With r2SCAN meta-GGA, we obtain for francium osmium oxide (Fr$_{5}$OsO$_{6}$) [C2/m] an opposite-spin valence band edge below the VBM of 1.49 eV and a CBM offset between the two spin channels of 0.16 eV.

With r2SCAN meta-GGA, we obtain for HgSb2S2Cl2 [C2/m] a min. optical phonon freq. at Γ (imag. as negative) of -27.99 cm^-1, an ε$_{∞}$ (isotropic average) of 6.829 and a directionally averaged long-wavelength refractive index of 2.613.

With r2SCAN meta-GGA, we obtain for the Ca-Pd-Al compound CaPdAl$_{11}$ [C2/m] a V$_{zz}$(Ca) of -0.60 ×10²¹ V/m², a (V$_{xx}$ − V$_{yy}$)/V$_{zz}$ at the Ca site of 0.90, a magnitude of e²qQ/h at the Ca site of 0.592 MHz and a highest zero-field quadrupole resonance frequency of the Ca nuclei of 0.116 MHz.

With BEEF-vdW, we obtain for barium lanthanum ruthenium germanide (BaLaRu$_{2}$Ge$_{2}$) [P4mm] a volume of 25 Å³ per atom.

Calculations on the (011) surface of ZrMnIr [Imma] (ending in 0.25 Zr (out of Zr) over Mn2Ir) with r2SCAN meta-GGA yield an electron work function of 3.8 eV.

With DFT-LDA, we obtain for the Y-Hf-Cu compound YHfCu$_{2}$ [P4/mmm] (constrained to the YHfZn$_{2}$ lattice) a near-Fermi-level density of states (DOS, window half-width ≈ 0.2 eV) of 1.207 states/eV per atom and a mean Fermi speed of 2.408 10⁵ m/s.

Calculations on the point defect $\mathrm{H_{i}}$ in Mg$_{4}$TeSe$_{3}$ [R3m] with r²SCAN+rVV10 with HSE06 band edges (remark: further charges may be stable) yield a (1+/1-) defect level above the top of the valence band of 0.91 eV and a (1+/1-) defect level below the bottom of the conduction band of 1.55 eV.

Calculations on AgRu(PO$_{4}$)$_{2}$ [C2/m] (300 K) with r2SCAN meta-GGA yield a median group velocity of heat-carrying phonons along the direction of lowest thermal conductivity of 1.3 km/s and a median lifetime of heat-carrying phonons along the direction of lowest thermal conductivity of 3.0 ps.

Calculations on magnesium copper indium selenide (Mg$_{2}$CuInSe$_{4}$) [I-4] (at 6 GPa) with PBE0 yield a calculated smallest direct gap of 2.895 eV.

With r²SCAN with HSE06 band edges, we obtain for the point defect $\mathrm{Li_{Zn}}$ in AgZnPO$_{4}$ [P2$_{1}$] (Wyck. 2a, frac. coords. 0.48 0.69 0.17) (remark: further charges may be stable) a zero-phonon line for electron capture in charge state 0 of 2.17 eV, a d$_{FC}$ (electron capture, initial charge state 0) of 1.15 eV, a ⟨ħω⟩ (e⁻ capture, initial q = 0) of 61 meV, a classical barrier for electron capture by multiphonon emission at a center of charge 0 of 0.23 eV, a vertical emission energy for radiative electron capture by the 0 state of 1.02 eV and a PL band width W(300 K) for electron capture by the 0 state of 0.69 eV.

With r2SCAN meta-GGA, we obtain for MgZr4Zn [P4/mmm] a CIE 1976 lightness of 80, an a* value of 3, a b* value of -1 and a chroma in the CIE L*a*b* colour space of 3.

With r²SCAN+rVV10, we obtain for ZrNI [R-3m] an energy above the hull (EAH) of 13 meV atom⁻¹, a cohesive energy (E$_{coh}$) of 5.73 eV per atom, a density of 6.10 g/cm^3 and a spin-orbit-corrected formation energy per atom of -1.645 eV per atom. When ZrNI (FeOCl type, Pmmn) is measured, the density is 5.31 g/cm³ (X-ray density, X-ray powder diffraction).

With r2SCAN meta-GGA, we obtain for Hf5TaSi4 [P4/m] an elastic shear modulus of 112 GPa, a Young modulus of 274 GPa, a Poisson ratio (ν) of 0.22, a density of 11.2 g/cm^3, a bulk modulus of 161 GPa and a universal elastic anisotropy index of 0.29.

Calculations on the dilute point defect $\mathrm{O_{B}}$ in AlB2-type ZrB$_{2}$ with r2SCAN meta-GGA yield a solution energy E$_{sol}$ at solute saturation of 5.50 eV, a solute relaxation volume of 5.2 Å³ per solute atom and a maximum binding energy between the solute and a neighbouring vacancy of 2.39 eV.

With r2SCAN meta-GGA, we obtain for Fe on In's site in amorphous In2O3 (mean over sites, Fermi level at the valence band's top, against bcc Fe and tetragonal In) (remark: the same calculation in HSE06 failed its lab check; a learned potential made the glass) an E$_{form}$ for charge state +1 of -0.08 eV and an E$_{form}$ for charge state 0 of 0.68 eV.

Calculations on BaCuP [P-6m2] with r²SCAN+SOC yield a r²SCAN energy gap with spin-orbit interaction of 0.11 eV.

Calculations on K6InTe4Cl [P63mc] with r²SCAN+rVV10 yield a K/μ of 1.64, a longitudinal wave velocity of 2.96 km/s, a transverse speed of sound of 1.72 km/s, an average speed of sound of 1.90 km/s, a T$_{D}$ of 171 K and a minimum lattice contribution to the thermal conductivity of 0.32 W m-1 K-1.

With r2SCAN meta-GGA, we obtain for Ga$_{3}$AlPAs$_{3}$ [Pmm2] a min. optical phonon freq. at Γ (imag. as negative) of 73.06 cm^-1, an ε$_{∞}$ (isotropic average) of 10.12 and a directionally averaged long-wavelength refractive index of 3.181.

Calculations on strontium hafnium vanadium oxide (Sr$_{2}$HfVO$_{6}$) [C2/m] with HSE06 hybrid DFT yield a largest magnitude of the magnetisation integrated over one V-centred atomic sphere of 0.78 μ_B.

With r2SCAN meta-GGA, we obtain for the type-II clathrate Ge (110) surface (2 Ge termination above 3 Ge) a specific surface energy of 0.9 J m-2. Experiment gives Ge (phase not stated) a surface energy of 0.76 J/m² (single crystal, (111) face, 1209 K).

With r²SCAN+rVV10, we obtain for Ti(IO$_{3}$)$_{4}$ [P-1] (300 K) a median mean free path (MFP) of heat-conducting phonons of 4.6 nm, a median group speed of heat-conducting phonon modes of 2.3 km/s and a median relaxation time of heat-carrying phonons of 2.2 ps.

Calculations on CrB-type ScSi with HSE12s yield a calculated energy band gap of 0.0 eV. Experiment gives it a band gap of 0 eV (metallic, no gap).

Calculations on AgInO$_{2}$(01-12) [R-3m] covered by Na(100) [Im-3m] with r²SCAN+rVV10 yield a minimum atom–atom distance between film and substrate of 2.22 Å and an interfacial dipole energy of -1.73 eV.

With r²SCAN+rVV10, we obtain for strontium gold antimonide (Sr$_{8}$AuSb$_{5}$) [I-4] an average QTAIM charge of Sr of 1.38 e, an average QTAIM charge of Au of -1.11 e and an average QTAIM charge of Sb of -1.98 e.

With r2SCAN meta-GGA, we obtain for Sr3Ga2Sn4 [C2/m] a C$_{46}$ of 0.6 GPa.

Calculations on CeAsOSe2 [P21/m] with HSE06 hybrid DFT yield a calculated energy band gap of 0.0 eV.

With r²SCAN+U+rVV10, we obtain for potassium calcium manganese bromide (K$_{3}$CaMn$_{2}$Br$_{9}$) [P-3m1] a DOS effective mass m$_{d}$* of the conduction band of 0.84 m0, an effective conduction band density of states (300 K) of 1.9e+19 cm^-3, a CB1–CB2 separation within the CBM spin channel of 0.02 eV, a hole mass of 3.0 m0, a valence-band density-of-states effective mass of 6.8 m0 and an effective density of states for holes at T = 300 K of 4.5e+20 cm^-3.

With r2SCAN meta-GGA, we obtain for substitutional B on the Si site at the CaF$_{2}$/Si(111) interface (1.95·10¹⁴ at./cm²) (remark: an idealized interface; this method failed its lab check) an impurity energy at the interface relative to the Si interior of 0.04 eV.

With r²SCAN+rVV10, we obtain for C$_{6}$H$_{3}$ClN$_{2}$O$_{4}$ [P2$_{1}$/c] a V$_{zz}$(Cl) of 35.9 ×10²¹ V/m², a (V$_{xx}$ − V$_{yy}$)/V$_{zz}$ at the Cl site of 0.19, a magnitude of e²qQ/h at the Cl site of 70.9 MHz and a highest zero-field quadrupole resonance frequency of the Cl nuclei of 35.7 MHz.

Calculations on calcium cobalt nitride (CaCoN) [P4$_{2}$/mmc] with r2SCAN meta-GGA yield a volume of 15 Å³ per atom.

Calculations on the Y-Zn-Sn compound YZn$_{2}$Sn$_{2}$ [Cmcm] with r2SCAN meta-GGA yield a plasma frequency of 4.77 eV, a root-mean-square Fermi velocity of 8.55 ×10⁵ m/s, a ρλ of 19.9 ×10⁻¹⁶ Ω m², an ω$_{p}$,min of 3.20 eV, a largest principal value of ω$_{p}$ of 5.52 eV and a ρλ along the most favorable axis of 14.9 ×10⁻¹⁶ Ω m².

With r2SCAN meta-GGA, we obtain for the Ta-V-Fe compound TaVFe$_{2}$ [P4/mmm] a C$_{11}$ of 227 GPa, a C$_{12}$ of 93.1 GPa, a C$_{13}$ of 109 GPa, a C$_{33}$ of 222 GPa, a C$_{44}$ of 80.0 GPa and a C$_{66}$ of 74.4 GPa.